Computed values

## MnSrSi2O6 [C2/c, monoclinic]
r²SCAN+U results
rms displacement along one axis at 0 K (Sr): 0.041 Å
rms displacement along one axis at 0 K (Mn): 0.043 Å
rms displacement along one axis at 0 K (Si): 0.041 Å
rms displacement along one axis at 0 K (O): 0.056 Å